Simulation summary

CuPt8 (space group I4/mmm); r²SCAN+SOC; conventional cell volume (Z = 2): 268.5 Å³